First-principles data

Q: What does PBEsol give for CuGa3As2Te2 (space group No. 115) (biaxially strained by +1% in the (110) plane, cell otherwise fixed)?
A: The energy difference ΔE with respect to the unstrained lattice is 2.046 meV/atom and the average in-plane stress (σxx + σyy)/2 (tensile > 0) is 1.310 GPa.

Q: What does BKS (force field) give for silicon(IV) oxide (SiO2) (space group No. 230) (under biaxial strain of -0.75% in the (111) plane)?
A: The energy difference ΔE with respect to the unstrained lattice is 0.675 meV/atom and the average in-plane stress (σxx + σyy)/2 (tensile > 0) is -0.767 GPa.

Task: estimate the PET-OMAD-S (machine-learned potential) result for Ba2Pt3CuSn4 (space group P-4m2) (+1.5% uniaxial strain along [001]).
Answer: energy difference ΔE with respect to the unstrained lattice 0.923 meV/atom and uniaxial stress σ (positive in tension) 0.804 GPa

Q: What does PBEsol give for Al3AsSb2 (space group I-4m2) (-3% uniaxial strain along [001])?
A: The energy difference ΔE with respect to the unstrained lattice is 4.180 meV/atom and the uniaxial stress σ (positive in tension) is -1.569 GPa.

Q: What does PET-OMat-S (machine-learned potential) give for intermetallic LuPt2Al2 (space group No. 129) (-1% uniaxial deformation along [110])?
A: The energy difference ΔE with respect to the unstrained lattice is 0.829 meV/atom and the uniaxial stress σ (positive in tension) is -1.465 GPa.

Q: What does PBEsol give for pavonite (AgBi3S5) (under biaxial strain of +3% in the (100) plane)?
A: The energy difference ΔE with respect to the unstrained lattice is 8.169 meV/atom and the average in-plane stress (σxx + σyy)/2 (tensile > 0) is 1.775 GPa.

Q: What does LDA give for GaBP2 (space group No. 156) (biaxially strained by +1.6% in the (11-20) plane, cell otherwise fixed)?
A: The energy difference ΔE with respect to the unstrained lattice is 7.234 meV/atom and the average in-plane stress (σxx + σyy)/2 (tensile > 0) is 4.677 GPa.

Q: What does SevenNet-l3i5 (machine-learned potential) give for Y3Co2Ga (space group P4/mmm) (-1.5% biaxial strain in the (001) plane)?
A: The energy difference ΔE with respect to the unstrained lattice is 3.033 meV/atom and the average in-plane stress (σxx + σyy)/2 (tensile > 0) is -1.589 GPa.

Task: estimate the PBEsol result for ordered ZnGa1.5Al0.5O4 (space group No. 166) (+3.6% [1-100]/[0001] shear strain).
Answer: energy difference ΔE with respect to the unstrained lattice 3.227 meV/atom and shearing stress (τ) 2.811 GPa

Q: What does MACE-MPA-0 (machine-learned potential) give for iron aluminum indium silicide (Fe3AlInSi3) (space group No. 2) (biaxially strained by +2% in the (001) plane, cell otherwise fixed)?
A: The energy difference ΔE with respect to the unstrained lattice is 10.37 meV/atom and the average in-plane stress (σxx + σyy)/2 (tensile > 0) is 6.061 GPa.

Task: estimate the LDA result for silver tin lead bromide (Ag2SnPbBr6) (space group No. 8) (biaxially strained by +2% in the (001) plane, cell otherwise fixed).
Answer: energy difference ΔE with respect to the unstrained lattice 3.452 meV/atom and average in-plane stress (σxx + σyy)/2 (tensile > 0) 0.795 GPa

Q: What does r2SCAN give for Al2BP3 (space group No. 44) (under biaxial strain of +2.25% in the (001) plane)?
A: The energy difference ΔE with respect to the unstrained lattice is 9.730 meV/atom and the average in-plane stress (σxx + σyy)/2 (tensile > 0) is 3.932 GPa.

Task: estimate the r2SCAN result for hanawaltite (Hg7O3Cl2) (under biaxial strain of +2% in the (001) plane).
Answer: energy difference ΔE with respect to the unstrained lattice 4.137 meV/atom and average in-plane stress (σxx + σyy)/2 (tensile > 0) 1.483 GPa

Task: estimate the r2SCAN result for hexagonal yttrium disilicide (+2.4% uniaxial deformation along [1-100]) (remark: doubtful).
Answer: energy difference ΔE with respect to the unstrained lattice -5.790 meV/atom

Task: estimate the CHGNet 0.3.0 (machine-learned potential) result for intermetallic NbPt3 (space group No. 221) (under biaxial strain of +1% in the (001) plane).
Answer: energy difference ΔE with respect to the unstrained lattice 0.930 meV/atom and average in-plane stress (σxx + σyy)/2 (tensile > 0) 0.830 GPa

Q: What does SevenNet-l3i5+D3(BJ) (machine-learned potential) give for magnesium selenate (MgSeO4) (space group No. 82) (under biaxial strain of -1.5% in the (001) plane)?
A: The energy difference ΔE with respect to the unstrained lattice is 0.231 meV/atom and the average in-plane stress (σxx + σyy)/2 (tensile > 0) is -0.131 GPa.

Task: estimate the SevenNet-l3i5 (machine-learned potential) result for Pb6S5Se (space group No. 12) (+1.6% uniaxial deformation along [100], cell otherwise fixed).
Answer: energy difference ΔE with respect to the unstrained lattice 1.774 meV/atom and uniaxial stress σ (positive in tension) 1.258 GPa

Q: What does GFN1-xTB (tight binding) give for Sn6SiC (space group No. 156) (under biaxial strain of -0.75% in the (0001) plane)?
A: The energy difference ΔE with respect to the unstrained lattice is 0.552 meV/atom and the average in-plane stress (σxx + σyy)/2 (tensile > 0) is -0.482 GPa.

Task: estimate the r2SCAN result for intermetallic Sc2FeRuIn2 (space group No. 38) (+1.2% uniaxial deformation along [100]).
Answer: energy difference ΔE with respect to the unstrained lattice 1.300 meV/atom and uniaxial stress σ (positive in tension) 1.964 GPa

Task: estimate the r2SCAN+D3(BJ) result for ordered Cd0.75Zn0.25S0.25Te0.75 (space group No. 160) (under biaxial strain of +3% in the (11-20) plane).
Answer: energy difference ΔE with respect to the unstrained lattice 13.69 meV/atom and average in-plane stress (σxx + σyy)/2 (tensile > 0) 2.380 GPa